crystal & space group & case & functional & remark & result \\
\hline
HfO2 & Pca21 & Ca on Hf's site & DD-RSH-CAM & further charges may be stable & (0/-2) thermodynamic transition level above the valence band edge 1.79 eV; (0/-2) thermodynamic transition level below the conduction band edge 5.39 eV \\
Ta₂SnO₆ & C2/c & Taᵢ & hybrid DFT (HSE06) & - & (+1/0) thermodynamic transition level above the valence band edge 2.49 eV; (+1/0) thermodynamic transition level below the conduction band edge 0.55 eV \\
Tb3CuSnS7 & P63 & Cu on Tb's site & r2SCAN with HSE06 band edges & 4f levels left out & (-1/-2) thermodynamic transition level above the valence band edge 1.28 eV; (-1/-2) thermodynamic transition level below the conduction band edge 1.28 eV; (-2/-4) thermodynamic transition level above the valence band edge 2.41 eV; (-2/-4) thermodynamic transition level below the conduction band edge 0.15 eV \\
MnAgO₄ & P2₁/c & Oᵢ & r2SCAN with HSE06 band edges & - & (+1/0) thermodynamic transition level above the valence band edge 0.60 eV; (+1/0) thermodynamic transition level below the conduction band edge 0.83 eV; (0/-1) thermodynamic transition level above the valence band edge 1.26 eV; (0/-1) thermodynamic transition level below the conduction band edge 0.18 eV \\
BiIr₂Ti₂As & Pm & v_As, site 1b at 0.62 0.5 0.39 & r2SCAN with HSE06 band edges & further charges may be stable & (+1/0) thermodynamic transition level above the valence band edge 0.44 eV; (+1/0) thermodynamic transition level below the conduction band edge 0.80 eV; (0/-1) thermodynamic transition level above the valence band edge 0.60 eV; (0/-1) thermodynamic transition level below the conduction band edge 0.64 eV; (-1/-2) thermodynamic transition level above the valence band edge 0.83 eV; (-1/-2) thermodynamic transition level below the conduction band edge 0.41 eV \\
AlAs & - & Be_Al–v_As & DFT (r2SCAN) & the host may rearrange around Be_Al–v_As(-2) & (-1/-2) thermodynamic transition level above the valence band edge 1.80 eV \\
BiScB₂O₆ & R3̄ & v_O & r2SCAN with HSE06 band edges & further charges may be stable & (+2/0) thermodynamic transition level above the valence band edge 3.23 eV; (+2/0) thermodynamic transition level below the conduction band edge 1.90 eV \\
delta-BiB₃O₆ & - & Be_B, site 4a at 0.0 0.82 0.08 & r2SCAN with HSE06 band edges & further charges may be stable & (0/-1) thermodynamic transition level above the valence band edge 1.00 eV; (0/-1) thermodynamic transition level below the conduction band edge 4.37 eV \\